Simulation summary

r2SCAN+rVV10 predicts that a (10-11) slab of Pd4Rh (R-3m, #166) (9.4 Å thick film) has a surface formation energy of 2.2 J m⁻². Stillinger-Weber (force field) gives a (010) slab of Zn3CdS3Te (Cm, #8) (9.9 Å thick film) a surface formation energy of 0.8 J m⁻². r2SCAN meta-GGA gives AgS2O7 (P-1) an electron band mass of 3.00 m_0. r2SCAN meta-GGA predicts that Na6GaP3 (P-1) has a bulk modulus B of 28 GPa.